Computed values

Formula & Space group & Method & Result \\
\hline
antifluorite Li2O & - & r2SCAN+rVV10 & unit cell volume (12 atoms) 95.52 Å³ \\
monoclinic Bi8Ga15MnP8 & C2, No. 5 & r2SCAN+rVV10 & unit-cell volume 1603 Å³; number of atoms in the cell 64 \\